Calculated properties

Compound & Symmetry & System & Method & Remark & Energy of H2's fragments side by side in RPBE [eV] \\
\hline
Ru4Zn2Si3 & I4/mmm & (001) surface & RPBE & on (001), next to Ru and Zn & 0.71 \\